GePS [Pnna, orthorhombic] by r2SCAN+rVV10 => hole effective mass along the c axis 0.66 m_0, effective hole mass parallel to b 0.73 m_0, a-axis hole effective mass 1.0 m_0
Ba₂RhIr₃Sn₄ [P-4m2, tetragonal] by DFT-r2SCAN => incompressibility 102 GPa
Y₂HfInN [P4/mmm, tetragonal] by DFT-r2SCAN => average volume per atom 21 A^3/atom
Nb₂V₅Mo₅ [C2/m, monoclinic] by DFT-r2SCAN => incompressibility 212 GPa
ordered Ta₀.₄Nb₀.₆ [Fmmm, orthorhombic] by DFT-r2SCAN => D(EF) 1.34 per eV per atom
Rb2Na2PuSe4 [C2/m] by r2SCAN+rVV10 => electron effective mass along the b axis 13 m_0, electron mass in a direction 3° away from the perpendicular to the b–c plane 13 m_0, me* (3° from [001]) 41 m_0
LaAuAl6 [P4/mmm] by DFT-r2SCAN => shear modulus μ 44.9 GPa, elastic modulus 115 GPa, Poisson's ratio (μ) 0.28, theoretical density 5.14 g/cm^3, modulus of hydrostatic compression 84.8 GPa, universal anisotropy index A^U 0.29
tricalcium uranate (Ca₃UO₆) [R-3, rhombohedral], hole transport by r2SCAN+SOC => maximum S²σ/τ at 300 K 6.3 ×10¹⁰ W/(m K² s), maximum S²σ/τ at 600 K 9.8 ×10¹⁰ W/(m K² s), maximum S²σ/τ at 900 K 9.3 ×10¹⁰ W/(m K² s)
defect chalcopyrite zinc indium telluride by r2SCAN+rVV10 => phonon free energy at 50 K 19 meV/atom, phonon free energy at 100 K 12 meV/atom, phonon free energy at 200 K -18 meV/atom, phonon free energy at 298 K -58 meV/atom, phonon free energy at 600 K -228 meV/atom, phonon free energy at 1000 K -512 meV/atom
ordered FeSe₁.₅S₀.₅ [Pm, monoclinic], 57Fe Mössbauer effect by DFT-r2SCAN => ⟨δ⟩ relative to α-Fe 0.35 mm/s
Mg₂Pt₄ZnSi₃ [P-4m2, tetragonal] by DFT-r2SCAN => imaginary part of the interband dielectric function at 3 eV 7.5, imaginary part of the interband dielectric function at 5 eV 7.0
Ta3Hg [Pm-3n] by DFT-PBEsol (remark: without LO-TO splitting) => highest optical phonon frequency at Γ 207 cm⁻¹
La₅MgZn₆ [Immm, orthorhombic] by DFT-r2SCAN => formation energy from the elements -0.3 eV atom⁻¹
Sc₄CoNi₂Zn [R-3m, rhombohedral] by DFT-r2SCAN => elastic constant C11 171 GPa, elastic constant C12 66.5 GPa, elastic constant C13 61.7 GPa, elastic constant C33 171 GPa, elastic constant C44 54.2 GPa, elastic constant C14 -4.3 GPa
Ca3TiNb3N8 [R-3m] by DFT-r2SCAN => plasma frequency 2.99 eV, square root of the mean-square Fermi velocity 5.05 ×10⁵ m/s, interconnect figure of merit ρλ 28.0 ×10⁻¹⁶ Ω m², plasma frequency along the direction where it is lowest 2.72 eV, largest principal plasma frequency 3.11 eV, ρ × λ (best axis) 26.5 ×10⁻¹⁶ Ω m²
CdGa₄Se₇ [C2/c, monoclinic] by rMS-RPBEl => computed band gap 0.4 eV
Cs2Sn(NH2)6 [P-3], Al on Sn's site by DFT-HSE06 => (-/+) CTL above the VBM 2.25 eV, (-/+) CTL below the CBM 2.00 eV
Be₃Zn₃S₄Te₂ [P3m1, trigonal], +1.5% (0001) biaxial strain by DFT-HSE06 => strain perpendicular to the (0001) plane -0.692 %
LaAs₂P₃ [P2₁/m, monoclinic] by DFT-r2SCAN => electric field gradient Vzz at La 9.37 ×10²¹ V/m², EFG asymmetry parameter η at the La site 0.43, unsigned quadrupole coupling constant (QCC) of La 46.7 MHz, highest nuclear quadrupole resonance frequency of lanthanum 9.81 MHz, electric field gradient Vzz at As -28.2 ×10²¹ V/m², EFG asymmetry parameter η at the As site 0.59
Tb₃SbO₇ [Cmcm, orthorhombic] by r2SCAN shifted to the HSE06 gap (remark: 4f levels left out) => photon energy at which the direct absorption coefficient reaches 1 μm⁻¹ 5.18 eV, computed offset of the absorption onset above the band gap 0.50 eV, photon energy at which the direct absorption coefficient reaches 10 μm⁻¹ 5.97 eV, α at 589 nm (direct transitions only) 0.00 per μm, theoretical maximum power conversion efficiency of a 0.5 μm thick solar cell from direct absorption 0.0 %
Cr2Se3 [R-3c] by DFT-HSE06 => computed band gap 0.5 eV
Pd₂P [Fm-3m, cubic] by DFT-r2SCAN => formation energy from the elements -0.4 eV atom⁻¹
BaY₂NiO₅(010) [Immm, orthorhombic], terminated by 2 O over BaY₂NiO by r2SCAN+U => depth of empty surface states below the conduction band minimum 0.22 eV, scalar surface stress ½ Tr f (positive if tensile) 2.0 N/m
Sc2MgCoC [P4/mmm] by DFT-r2SCAN => average volume per atom 16 A^3/atom
LaZrAs [P4/nmm, tetragonal] by DFT-r2SCAN (remark: the magnetic order is undecided) => magnetic moment per atom 0.0 μB/atom
InGaAs<sub>2</sub> [I-42d], Er-on-In substitution, growth conditions giving the lowest defect formation energy by r2SCAN+rVV10 with HSE06 band edges => formation energy with the Fermi level at midgap 1.78 eV
InGa₃N₃Sb [Cm, monoclinic], at the lattice parameters of InAl₃N₃Sb by HSE12s => near-Fermi-level density of states (DOS, window half-width ≈ 0.2 eV) 0.168 states/eV per atom
Sr₅As₄ [Cmce, orthorhombic], temp. 300 K by r2SCAN+rVV10 => lattice thermal conductivity along the a axis 1.5 W/m·K, b-axis lattice thermal conductivity 1.6 W/m·K, κL along c 1.8 W/m·K
Mg₄IrPt₃ [P4/mmm, tetragonal] by DFT-r2SCAN => N(EF) including spin-orbit coupling 0.18 per eV per atom, atomisation energy per atom including spin-orbit effects 4.32 eV atom⁻¹
NiGa₂VO₆ [C2/c, monoclinic] by r2SCAN+U => energy above the hull (EAH) 45 meV/atom, theoretical density 5.37 g/cm^3
Ru2PtAg [Pmmm] by DFT-HSE06 => computed band gap 0.0 eV
CaY₂MoO₆ [P1, triclinic] by r2SCAN+U and HSE06 (remark: signs depend on the cell's orientation) => d21 coefficient 0.3 pC/N, d22 coefficient 0.3 pC/N, d23 coefficient 0.4 pC/N, d24 coefficient -0.6 pC/N, d25 coefficient 0.9 pC/N, d26 coefficient 3.4 pC/N